Calculated properties

Calculations on In2GaNSb2 in P-4m2 with DFT-LDA (remark: doubtful: it includes the strain energy of another functional's geometry) yield an E_f of 0.05 eV/atom.
With r2SCAN meta-GGA, we obtain for titanium in No. 63 an incompressibility of 101 GPa. In experiments on Ti (P63/mmc), the bulk modulus is 107.3 GPa (300 K).
With optPBE-vdW, we obtain for a freestanding sheet of titanium disulfide in No. 186 (3 layers) a valence band maximum below the vacuum level of 6.02 eV.
With r2SCAN meta-GGA, we obtain for SrGaAsTe in No. 36 a static dielectric constant κ of 15.0.
Calculations on the Ru₇B₃(0001) [P6₃mc]/BN(0001) [P6₃/mmc] interface with r2SCAN+rVV10 yield a shortest interfacial contact distance of 2.29 Å and an interfacial dipole shift of 1.12 eV.
Calculations on ZnC6H2O4N2·2H2O in P-1 with r2SCAN+rVV10 yield a single-crystal elastic constant C45 of -7.4 GPa, a single-crystal elastic constant C46 of -3.7 GPa and a single-crystal elastic constant C56 of 6.9 GPa.
Calculations on Ni(001) in contact with CaWO₄(001) with r2SCAN+rVV10 yield an interfacial spacing d of 1.64 Å.
With r2SCAN meta-GGA, we obtain for Pd7Ag5 in Pmm2 a NN Ag–Ag separation of 2.76 Å, a NN Pd–Pd separation of 2.77 Å and a nearest-neighbour Pd–Ag distance of 2.80 Å.